Calculated properties

La3FeO in Pm-3m / LDA+U (remark: doubtful) / conventional cell volume: 118.3 Å³ / number of atoms in the cell: 5
ZrTiN2 in P-6m2 / LDA / cell volume: 41.27 Å³ / number of formula units Z: 1